Simulation summary

We ran HSE06 on hexagonal KAuTe [P63/mmc] and found that its conventional cell volume is 191.6 Å³ and its number of formula units Z is 2.
When trigonal BaIrPtS6 [P312] is calculated with r²SCAN, the unit cell volume is 227.9 Å³ and the number of formula units Z is 1.
When tetragonal BeFeF4 [I-4] is calculated with r2SCAN+U, the conventional cell volume is 202.6 Å³, the number of formula units Z is 2 and the volume per atom is 16.88 Å³.
We ran PBE on hexagonal TiCrCo2B2 [P-62m] and found that its unit-cell volume is 174.4 Å³ and its number of atoms in the cell is 18.
We ran PBEsol on monoclinic Pb2HgO2Cl2 [C2/m] and found that its unit cell volume is 302.2 Å³, its number of atoms in the cell is 14 and its volume per atom is 21.59 Å³.
We ran SevenNet-0+D3(BJ) (machine-learned potential) on tetragonal HfTiN2O [I4mm] and found that its conventional cell volume is 156.3 Å³ and its number of atoms in the cell is 10.
We ran r²SCAN on cubic GeS2 (germanium disulphide) [Fd-3m] and found that its conventional cell volume is 940.3 Å³ and its number of formula units Z is 16.
When MgTiO2 [Cm] is calculated with r2SCANh, the volume of the conventional unit cell (Z = 6) is 229.0 Å³.
When Sc2PAlO6 [R3] is calculated with PBEsol, the volume of the unit cell (hexagonal axes) is 335.4 Å³, the number of formula units Z is 3 and the volume per atom is 11.18 Å³.
When monoclinic ZrNb2WN4 [Cm] is calculated with PBE, the unit cell volume is 177.1 Å³ and the number of atoms in the cell is 16.
We ran PET-OMat-S (machine-learned potential) on PtCuIr [F-43m] and found that its unit cell volume (Z = 4) is 189.2 Å³.
When tetragonal Au2CuAl [I-4m2] is calculated with PET-MAD-S 1.6 (machine-learned potential), the cell volume V (8 atoms) is 121.9 Å³ and the volume per atom is 15.23 Å³.
When trigonal La2S3 (dilanthanum trisulfide) [P-3m1] is calculated with r²SCAN, the volume of the conventional unit cell (5 atoms) is 134.6 Å³ and the volume per atom is 26.92 Å³.
When trigonal Na4Ca2GeSe2 [P-3m1] is calculated with r²SCAN, the volume of the unit cell (Z = 1) is 250.1 Å³.
When cubic CrFeCoPb [F-43m] is calculated with PET-OMat-S (machine-learned potential), the volume of the unit cell (Z = 4) is 228.2 Å³ and the volume per atom is 14.26 Å³.
We ran PET-MAD-S 1.6 (machine-learned potential) on hexagonal TaSn2 [P6422] and found that its unit cell volume is 184.8 Å³ and its number of atoms in the cell is 9.
We ran r²SCAN on trigonal Pd3Bi5Sb [P31m] and found that its unit cell volume is 230.0 Å³ and its number of atoms in the cell is 9.
When orthorhombic Sc2AlSi2 [Immm] is calculated with HSE06, the volume of the unit cell is 174.4 Å³, the number of formula units Z is 2 and the volume per atom is 17.44 Å³.
When tetragonal Tm4IrHg3 [P4/mmm] is calculated with r²SCAN, the conventional cell volume is 181.1 Å³ and the number of atoms in the cell is 8.
When triclinic Mg6Cd6Sn12P23I [P1] is calculated with HSEsol, the unit-cell volume is 1204 Å³ and the number of formula units Z is 1.
We ran PBEsol on monoclinic In2Al3BN6 [Cm] and found that its conventional cell volume is 265.5 Å³, its number of atoms in the cell is 24 and its volume per atom is 11.06 Å³.
We ran MACE-MPA-0 (machine-learned potential) on rhombohedral In3GaP4 [R3m] and found that its unit cell volume (hexagonal axes) is 607.8 Å³, its number of atoms in the cell is 24 and its volume per atom is 25.32 Å³.
When rhombohedral Zn2SSe [R3m] is calculated with MACE-MPA-0 (machine-learned potential), the unit cell volume (hexagonal axes) is 263.4 Å³ and the number of formula units Z is 3.
When zinc-blende AlP [F-43m] is calculated with HSE06, the cell volume is 164.5 Å³ and the number of atoms in the cell is 8.
We ran r²SCAN on HfTa3Si2 [Fmm2] and found that its cell volume is 396.7 Å³ and its number of formula units Z is 4.
When Al4C2SeS [P21] is calculated with r²SCAN, the unit cell volume is 253.1 Å³ and the number of atoms in the cell is 16.
When gamma-TiCu [P4/nmm] is calculated with PET-OMat-S (machine-learned potential), the cell volume V (Z = 2) is 57.37 Å³.
We ran rev-vdW-DF2 on BaSrPdSi [R3m] and found that its unit-cell volume (hexagonal axes, 12 atoms) is 413.9 Å³.
We ran HSE06+D3 on MgZn3(SeH)Se3Cl [P21/m] and found that its volume of the conventional unit cell (Z = 2) is 436.8 Å³.
When monoclinic SnSO3 [P21/m] is calculated with r²SCAN (remark: doubtful), the unit cell volume is 157.5 Å³, the number of formula units Z is 2 and the volume per atom is 15.75 Å³.
When monoclinic Cs3KTh2Se6 [C2/m] is calculated with r2SCAN+rVV10, the cell volume is 865.0 Å³ and the number of formula units Z is 2.
When PbSiCSn [Pmm2] is calculated with vdW-DF-cx, the unit cell volume is 90.44 Å³, the number of formula units Z is 1 and the volume per atom is 22.61 Å³.